DFT results

Formula	Space group	Case	Method	Work function [eV]
Ag₃F₄	P6₃/m, hexagonal	(10-11) face, top layer AgF₂, then Ag	r2SCAN	6.36